| Compound | Space group | Case | Functional | Tensile surface stress averaged over directions [N/m] |
|---|---|---|---|---|
| V2C | P-3m1 | (10-10) surface, ending in V over C | DFT (r2SCAN) | 2.5 |
| Zr5TaN6 | #12 | (131) face, Zr5TaN6 termination above Zr5TaN6 | DFT (r2SCAN) | 4.4 |
| YAu2GaAl | #129 | (112) face, AuGa termination above Y2Au2Al2 | DFT (r2SCAN) | 1.3 |
| ScCoGe | #62 | (001) face, Sc termination above Ge | DFT (r2SCAN) | 0.8 |
| Sr2CoF6 | #14 | (10-2) face, F termination above F and Sr | r2SCAN+U | -0.4 |
| NbIr | #51 | (101) face, Ir termination above Nb | DFT (r2SCAN) | 2.1 |
| rock salt scandium bismuthide | - | (110) face, ScBi termination above ScBi | r2SCAN+rVV10 | 1.5 |
| BaAg2MgV2O8 | #147 | (10-10) face, AgO (out of AgVO2) termination above VO (out of AgVO2) and O | DFT (r2SCAN) | 0.2 |